Crystal & Symmetry & Case & Theory & Remark & Result & measured \\
\hline
AlGa$_{2}$NAs$_{2}$ & I$\bar{4}$m2, No. 119 & - & PET-OMAD-S+D3(BJ) (machine-learned potential) & - & c$_{44}$ 55.76 GPa; Poisson's ratio (Hill) 0.305; Vickers hardness predicted by an empirical model 6.424 GPa; v$_{L}$ (polycrystal) 5.447 km s⁻¹; polycrystalline transverse sound velocity 2.886 km s⁻¹; Debye temperature from elastic wave velocities 367.2 K & - \\
ThRb$_{2}$F$_{6}$ & P$\bar{6}$2m, No. 189 & - & r²SCAN & - & magnetic moment 0.00 μ_B/atom & - \\
TiBr$_{4}$ & P2/c, No. 13 & treated as non-magnetic & GGA-PBE & - & formation enthalpy -1.19 eV/atom & TiBr4 (Pa-3): formation enthalpy -155 kcal/mol (298 K) \\
Al$_{3}$Zn$_{2}$Ca & P6/mmm, No. 191 & - & r²SCAN & - & fraction of incident solar radiation absorbed by a flat surface 28 %; plasmonic quality factor −ε$_{1}$/ε$_{2}$ at 300 nm 1.28; optical reflectance for 300 nm light 70 %; daylight transmittance at a film thickness of 10 nm 16 %; reflectance difference between polarizations at 300 nm 6 points; intermediate-to-maximum principal plasma frequency ratio 0.99 & - \\
Ir$_{2}$LaB$_{2}$ & I4/mmm, No. 139 & - & GGA-PBE & - & magnetic moment 0.00 μ_B/atom & - \\
SnTi$_{2}$Pb$_{3}$O$_{9}$ & Cm, No. 8 & - & GGA-PBE & doubtful & average electron effective mass 0.90 mₑ & - \\
Al$_{6}$Ag$_{9}$Ba$_{2}$Ge$_{2}$ & R$\bar{3}$m, No. 166 & - & r²SCAN & - & formation enthalpy -0.15 eV/atom & - \\
AgBa$_{2}$O$_{2}$Cl & R$\bar{3}$m, No. 166 & - & r²SCAN & - & calculated density 4.79 g/cm3; formation energy ΔE$_{cp}$ relative to the most competing phases -9 meV per atom; atomisation energy per atom 4.57 eV/atom & - \\